Calculated properties

When manganese rhodium cobalt silicide (MnRhCoSi) in F-43m is calculated with TM, the magnetic moment is 1.25 μB per atom.